First-principles data

| compound | space group | method | result |
|---|---|---|---|
| monoclinic HoLiP<sub>4</sub>O<sub>12</sub> | C2/c | r²SCAN | conventional cell volume (72 atoms) 876.2 Å³ |
| Sc2Fe3Si | P63/mmc | GGA-PBEsol | conventional cell volume (12 atoms) 162.4 Å³ |
| orthorhombic thallium palladium telluride Tl<sub>2</sub>Pd<sub>3</sub>Te<sub>4</sub> | Fddd | HSE | unit cell volume 2063 Å³; number of formula units Z 8 |
| trigonal zirconium telluride Zr<sub>2</sub>Te | P-3m1 | SevenNet-l3i5 (machine-learned potential) | unit cell volume 73.23 Å³; number of formula units Z 1 |
| NaSrIrH6 | F-43m | mBEEF | unit-cell volume 420.7 Å³; number of formula units Z 4; volume per atom 11.69 Å³ |
| CuNiTe2O8 | P21/c | r²SCAN | unit cell volume (Z = 2) 264.5 Å³ |
| AgHg2BSe2S2 | Pmn21 | r²SCANh | unit-cell volume 357.0 Å³; number of atoms in the cell 16 |
| hexagonal Zr<sub>3</sub>C<sub>2</sub>Si | P6<sub>3</sub>/mmc | GGA-PBEsol | unit cell volume 177.9 Å³; number of atoms in the cell 12 |